{"formula": "InB6As3Sb4", "sg": "R3m", "xc": "MACE-MPA-0 (machine-learned potential)", "lowest optical phonon at the zone centre (negative if imaginary) [cm⁻¹]": 21.56}
{"formula": "SbAs5S3Se6", "sg": "Cm", "case": "-1.5% uniaxial strain along [100]", "xc": "HSE06+D3(BJ)", "computed smallest direct gap [eV]": 0.858}
{"formula": "ordered Pd3Sn0.75Ge0.25", "sg": "P4/mmm", "xc": "r2SCAN", "permittivity at 633 nm (ε1)": -12, "permittivity at 633 nm (ε2)": 39}
{"formula": "TiSnO3", "sg": "P21/m", "case": "Sb at the Sn position", "xc": "r²SCAN+rVV10 with HSE06 band edges", "remark": "further charges may be stable", "transition level above valence band (+1/0) [eV]": 2.30, "transition level below conduction band (+1/0) [eV]": 0.78, "transition level above valence band (0/-3) [eV]": 2.60, "transition level below conduction band (0/-3) [eV]": 0.49}